First-principles data

[PBEsol] In3TaSe2 in P-6m2, No. 187, wavelength: 633, thickness: 10: CIE 1976 a,b chroma = 9, α_sol (flat surface) = 29 %, T_vis (daylight, 10 nm thick film) = 25 %, spectral width of the hyperbolic region = 0.12 eV, reflectivity difference ΔR between polarisations at λ = 633 nm = 10 points
[r2SCAN] Li3GaF6 in Cm, No. 8: theoretical direct gap E_g^dir = 7.66 eV